* Na2TbDyTe4 (P2/m): r²SCAN+rVV10 (remark: 4f levels left out) energy above hull (E_hull) 0.0 meV per atom, density 5.87 g/cm³, formation energy E_f calculated with spin–orbit coupling (SOC) -1.557 eV per atom
* monoclinic Bi3SbAs2 (Cm, monoclinic), element: Bi: r²SCAN, with a core hole average Bi 4f7/2 core-electron binding energy (CEBE) in the core-hole approach 157.13 eV, span of 4f7/2 XPS binding energies over all bismuth sites 0.39 eV
* tetragonal NiPt5 (P4/mmm, tetragonal), spins alternating (001) planes: GGA-PBEsol (remark: doubtful) magnetic moment 0.00 μ_B/atom
* triclinic C11H10Cl2N2O4 (P-1, triclinic): HSE06 hybrid DFT computed energy gap 3.24 eV
* orthorhombic ZnTeO3 (Pbca, orthorhombic): r2SCAN meta-GGA density-of-states mass of conduction electrons 4.3 mₑ, effective conduction band density of states (300 K) 2.2e+20 cm^-3, splitting between the lowest and second-lowest conduction bands 0.00 eV, hole effective mass 3.0 mₑ, hole density-of-states effective mass 6.6 mₑ, valence band effective density of states Nv at room temperature 4.3e+20 cm^-3
* C8H2Mn2O6 (R-3): HSE06 hybrid DFT computed energy gap 2.85 eV
* orthorhombic TiCrYO5 (Pbam, orthorhombic): r²SCAN+U ω_max 886 cm-1, mean vibrational frequency 388 cm-1, Debye temperature θD from the average phonon frequency 745 K, largest gap in the phonon spectrum 42 cm-1, zero-point energy 72.2 meV per atom, constant-volume specific heat (Cv, 298 K) 0.548 J/g·K
* CdI2-type TiCl2 (P-3m1, trigonal): GGA-PBE spin magnetic moment of Ti 1.20 Bohr magnetons
* triclinic C10H9N3O2S2 (P-1, triclinic): r²SCAN+rVV10 hole effective mass along a direction 10° from [1−11] 1.9 mₑ, effective hole mass along a direction tilted 32° from the normal to the b–c plane 5.8 mₑ, hole effective mass along a direction 22° from [011] 21 mₑ
* rhombohedral YHBr2 (R3m, rhombohedral), neutral point defect Va_H, 28-atom cell, from the pure elements: SCAN+rVV10 defect formation energy 1.19 eV
* cubic TiFe2Si (Fm-3m, cubic), point defect In_Si: r²SCAN with HSE06 band edges acceptor ionization energy (0/−) 0.00 eV, (0/−) defect level below the bottom of the conduction band 1.93 eV
* BaSr2Al2Sn2 (Immm): r2SCAN meta-GGA Im ε_inter at ħω = 0.5 eV 4.6, Im ε_inter at ħω = 0.75 eV 6.0, Im ε_inter at ħω = 1 eV 6.6, Im ε_inter at ħω = 1.25 eV 10, Im ε_inter at ħω = 1.5 eV 11, Im ε_inter at ħω = 2 eV 16
* orthorhombic AlIr2LaCa (Imm2, orthorhombic): r2SCAN meta-GGA average Ca Bader charge 1.36 e, average La Bader charge 1.38 e, average Ir Bader charge -2.17 e, average Al Bader charge 1.59 e
* orthorhombic CdYCsSe3 (Cmcm, orthorhombic), point defect Va_Y: r²SCAN+rVV10 with HSE06 band edges (remark: further charges may be stable) number of unpaired electrons (q = +1) 0.00, number of unpaired electrons (q = -1) 0.00, number of unpaired electrons (q = -2) 1, number of unpaired electrons (q = -3) 0.00
* Sc2RuAl (P4/mmm): r2SCAN meta-GGA shear modulus μ 63.4 GPa, Young's modulus of elasticity 159 GPa, Poisson's ratio σ 0.26, density 5.06 g/cm³, K 108 GPa, A^U 0.50
* cubic In7La (Fm-3m, cubic): r2SCAN meta-GGA plasma energy 5.97 eV, RMS Fermi velocity 8.38 ×10⁵ m/s, product of resistivity and mean free path 12.8 ×10⁻¹⁶ Ω m²
* zircon-type VYbO4: GGA-PBEsol magnetic moment 0.17 μ_B/atom
* orthorhombic AlScY2 (Imm2, orthorhombic): r2SCAN meta-GGA unscreened intraband plasma energy 2.84 eV, minimum unscreened ħω_p over polarizations 2.34 eV, lowest bulk plasmon energy 12.96 eV, solar-weighted absorptance of an optically thick sample 44 %, light transmittance τv of a 10 nm layer 25 %, bandwidth of hyperbolic dispersion 0.00 eV
* InGa3 (P63/mmc): r2SCAN meta-GGA R(450 nm) 94 %, R(550 nm) 94 %, R(633 nm) 93 %, R(650 nm) 93 %
* tetragonal ordered GaP0.8Sb0.2 (I-4, tetragonal): BEEF-vdW (remark: doubtful: it includes the strain energy of another functional's geometry) E_f -0.34 eV per atom
* Cu2SiTe2Se (Cmc21): HSE06 with spin–orbit coupling intrinsic charge-carrier density (ni, 600 K) 1.1e+16 cm^-3, intrinsic charge-carrier density (ni, 900 K) 5.1e+17 cm^-3
* C9H9FN2O (P-1): r²SCAN+rVV10 stiffness coefficient c44 16.2 GPa, stiffness coefficient c55 5.4 GPa, stiffness coefficient c66 9.9 GPa, stiffness coefficient c14 3.2 GPa, stiffness coefficient c15 0.3 GPa, stiffness coefficient c16 -2.8 GPa
* Fe3Al5O12 (C2/m): r²SCAN+U band gap pressure coefficient 9.0 meV/GPa, computed bandgap volume deformation potential αV -1.76 eV, slope of ln(magnetic moment) vs. ln(volume) 0.03, K 196 GPa
* tetragonal ZnLi2GeTe4 (I-4, tetragonal): PET-OMat-S (machine-learned potential) cell volume per atom 30.7 Å3/atom